* ErCrO4 [I41/a]: r²SCAN+U unit cell volume (24 atoms) 273.6 Å³, volume per atom 11.40 Å³